Calculated properties

- CsK<sub>2</sub>IBr<sub>4</sub> (C2/c): r²SCAN+rVV10 cell volume V 1318 Å³, number of formula units Z 4
- SiO<sub>2</sub> (C222<sub>1</sub>): non-SCC DFTB (tight binding) unit cell volume (24 atoms) 333.8 Å³
- CeCoIn<sub>5</sub> (P4/mmm): r2SCAN meta-GGA unit-cell volume (7 atoms) 160.9 Å³
- cubic BAs: HSE06 hybrid DFT cell volume V (Z = 4) 108.6 Å³
- BaCu<sub>2</sub>Ga<sub>2</sub> (I4/mmm): vdW-DF-cx conventional cell volume (Z = 2) 201.0 Å³
- Sn<sub>4</sub>PbSi<sub>3</sub> (Pmm2): GFN1-xTB (tight binding) volume of the unit cell 237.0 Å³, number of atoms in the cell 8, volume per atom 29.63 Å³
- Ba<sub>2</sub>ZrSnO<sub>6</sub> (Fm-3m): SCAN cell volume V 577.0 Å³, number of formula units Z 4, volume per atom 14.43 Å³
- CsCl-type AgCl: GFN1-xTB (tight binding) unit cell volume 37.98 Å³, number of atoms in the cell 2
- LaCoSi (P4/nmm): r²SCAN+rVV10 cell volume 118.3 Å³, number of atoms in the cell 6, volume per atom 19.71 Å³
- Ag<sub>3</sub>NbTe<sub>2</sub>Se<sub>2</sub> (Cmm2): r²SCAN+rVV10 unit cell volume 482.9 Å³, number of atoms in the cell 16
- WNi<sub>4</sub>Al<sub>3</sub> (I4/mmm): r2SCAN meta-GGA conventional cell volume 197.1 Å³, number of formula units Z 2, volume per atom 12.32 Å³
- orthorhombic W2TeReO12 (Pmmm): PET-OMAD-S (machine-learned potential) unit cell volume (16 atoms) 225.4 Å³
- VGaRu<sub>2</sub> (P4/mmm): SevenNet-l3i5 (machine-learned potential) cell volume V 55.05 Å³, number of formula units Z 1
- Sc2C (P-3m1): DFT (PBE) unit cell volume 54.10 Å³, number of formula units Z 1
- Mo<sub>2</sub>SSe<sub>2</sub>Te (P3m1): PBE+D3(BJ) unit cell volume 120.4 Å³, number of formula units Z 1, volume per atom 20.07 Å³
- Ta<sub>2</sub>Cr<sub>2</sub>C<sub>3</sub> (C2/m): r2SCAN meta-GGA volume of the unit cell (Z = 2) 154.8 Å³
- CoFeSiO<sub>4</sub> (Imma): r²SCAN+U unit cell volume 275.8 Å³, number of formula units Z 4
- Ag<sub>7</sub>Ni (C2/m): EAM (force field) unit cell volume (Z = 2) 264.0 Å³
- MgHgZn3Se5 (Imm2): PET-MAD-S 1.6 (machine-learned potential) unit-cell volume (20 atoms) 494.5 Å³
- Ca<sub>2</sub>Rh<sub>3</sub>Al<sub>5</sub> (Ibam): r2SCAN meta-GGA unit-cell volume 720.0 Å³, number of formula units Z 4
- BaSrZr<sub>2</sub>O<sub>6</sub> (Cmmm): r2SCAN meta-GGA volume of the unit cell 289.4 Å³, number of formula units Z 2
- Ag<sub>2</sub>SnSe<sub>2</sub>Te (Cmc2<sub>1</sub>): GAM cell volume V (Z = 4) 795.8 Å³
- Si<sub>2</sub>GeO<sub>6</sub> (C222): SevenNet-l3i5 (machine-learned potential) unit cell volume 267.8 Å³, number of atoms in the cell 18, volume per atom 14.88 Å³
- W<sub>2</sub>TiMoSe<sub>8</sub> (Pmm2): GFN1-xTB (tight binding) (remark: doubtful: it relaxed to a cell whose proportions differ from the given one's by over 8%) unit cell volume 227.8 Å³, number of atoms in the cell 12